DFT results

At the r2SCAN+rVV10 level, GdBi$_3$O$_4$Br$_4$ in P4mm shows an E_above_hull of 3 meV atom⁻¹, a cohesive energy (E$_{coh}$) of 4.21 eV atom⁻¹, a D$_{calc}$ of 7.81 g/cm^3 and an energy of formation including the spin-orbit interaction of -1.652 eV atom⁻¹.
At the WC level, AuNi$_2$Zn in I$\bar{4}$m2 shows a computed energy gap of 0.00 eV.
At the DFT-r2SCAN level, Na$_2$TlRhO$_4$ in P2/m shows an electron band mass of 0.62 mₑ.
According to r2SCAN+rVV10, massicot (PbO) has a Pb-site V$_{zz}$ of -40.6 ×10²¹ V/m², an asymmetry parameter η of the Pb EFG tensor of 0.29, an O-site V$_{zz}$ of 3.59 ×10²¹ V/m², an asymmetry parameter η of the O EFG tensor of 0.20, a modulus of the oxygen nuclear quadrupole coupling e²Qq/h of 2.22 MHz and a maximum oxygen nuclear quadrupole resonance (NQR) frequency of 0.662 MHz.
At the r2SCAN+SOC level, Ti$_2$NbGe$_2$ in P4/mbm shows a ΔH$_f$ of -0.68 eV atom⁻¹.
According to r2SCAN with HSE06 band edges, LaGe on H-terminated diamond(110) (remark: this method failed its lab check) has a Schottky barrier height for electrons of 3.39 eV and a Schottky barrier height for holes of 1.90 eV.
According to r2SCAN with HSE06 band edges, N at the S position in RbCu$_2$VS$_4$ in Ama2 (Wyckoff position 4b at (0.25, 0.3, 0.51), most favourable chemical potential limit for the defect) has a formation energy (charge +1, Fermi level at VBM) of 2.94 eV, a formation energy (charge 0, Fermi level at VBM) of 2.23 eV and a formation energy (charge -1, Fermi level at VBM) of 3.02 eV.
At the DFT-r2SCAN level, colusite Cu$_{13}$Ge$_3$WS$_{16}$ shows a square root of the per-axis mean-square displacement (MSD) of Cu at 0 K of 0.051 angstrom, a square root of the per-axis mean-square displacement (MSD) of Ge at 0 K of 0.040 angstrom, a square root of the per-axis mean-square displacement (MSD) of W at 0 K of 0.029 angstrom and a square root of the per-axis mean-square displacement (MSD) of S at 0 K of 0.049 angstrom.
According to r2SCAN+U, CuV$_2$(P$_2$O$_7$)$_2$ in P2$_1$/c has a Cu-site V$_{zz}$ of -8.70 ×10²¹ V/m², an asymmetry parameter η of the Cu EFG tensor of 0.13, a modulus of the copper nuclear quadrupole coupling e²Qq/h of 46.3 MHz, a maximum copper nuclear quadrupole resonance (NQR) frequency of 23.2 MHz, a V-site V$_{zz}$ of -7.97 ×10²¹ V/m² and an asymmetry parameter η of the V EFG tensor of 0.26.
According to DFT-r2SCAN, Mg$_{17}$PdZn$_{11}$ in Cm has a NN Pd–Zn separation of 2.58 angstrom, a Zn–Zn nearest-neighbor distance of 2.58 angstrom, a NN Mg–Pd separation of 2.77 angstrom, a NN Mg–Zn separation of 2.78 angstrom and a Mg–Mg nearest-neighbor distance of 2.92 angstrom.
At the r2SCAN+rVV10 level, Ba$_6$AsP$_2$ in C2/m shows a stiffness coefficient c$_{11}$ of 17.7 GPa, a stiffness coefficient c$_{12}$ of 8.8 GPa, a stiffness coefficient c$_{13}$ of 12.2 GPa, a stiffness coefficient c$_{22}$ of 35.7 GPa, a stiffness coefficient c$_{23}$ of 7.4 GPa and a stiffness coefficient c$_{33}$ of 21.7 GPa.
According to DFT-r2SCAN, MgPtAuZn in F-43m has a L* of 82, a CIELAB a* of 11, a b* (CIELAB color) of 0.00 and a CIE 1976 a,b chroma of 11.
At the DFT-r2SCAN level, Rb$_3$TcO$_3$ in Cmcm shows a critical temperature for antiferromagnetic order of 6.3 K, a mean-field critical temperature of 8.4 K, a Weiss temperature of -8.6 K, a bandwidth of spin-wave excitations of 2.5 meV and a max. magnon speed of 1.2 km/s.
According to r2SCAN+rVV10, AgCuIn$_2$Te$_2$Se$_2$ in C2 has a mean atoms-in-molecules (AIM) basin volume for Ag of 24.2 Å³, a mean atoms-in-molecules (AIM) basin volume for Cu of 16.4 Å³, a mean atoms-in-molecules (AIM) basin volume for In of 23.0 Å³, a mean atoms-in-molecules (AIM) basin volume for Te of 39.0 Å³ and a mean atoms-in-molecules (AIM) basin volume for Se of 32.1 Å³.
According to DFT-r2SCAN, Zr$_2$Ti$_5$NbCo$_2$ in P4/mbm has a modulus of the niobium nuclear quadrupole coupling e²Qq/h of 63.9 MHz, a maximum niobium nuclear quadrupole resonance (NQR) frequency of 10.6 MHz, a Co-site V$_{zz}$ of 6.66 ×10²¹ V/m², an asymmetry parameter η of the Co EFG tensor of 0.29, a modulus of the cobalt nuclear quadrupole coupling e²Qq/h of 67.7 MHz and a maximum cobalt nuclear quadrupole resonance (NQR) frequency of 14.4 MHz.
At the DFT-r2SCAN level, Ag4Au5Ga in P-1 shows a shear modulus G of 18.3 GPa, a tensile modulus of 52.4 GPa, a Poisson ratio (ν) of 0.43, a D$_{calc}$ of 14.3 g/cm^3, a B of 123 GPa and a universal anisotropy index A^U of 2.8.